compound, symmetry, functional, result
orthorhombic Hf2GdLaO7, #74, r²SCAN shifted to the HSE06 gap, refractive index at long wavelengths 2.01; electronic permittivity 4.02; refractive index at 589 nm 2.04; birefringence at long wavelengths 0.003; birefringence at 589 nm 0.003; Abbe number 46
hexagonal rubidium auride oxide, #194, r²SCAN+rVV10 shifted to the HSE06 gap, refractive index at long wavelengths 2.09; electronic permittivity 4.38; refractive index at 589 nm 2.55; birefringence at long wavelengths 0.078; birefringence at 589 nm 0.298; onset of direct absorption at 1 per μm 2.08 eV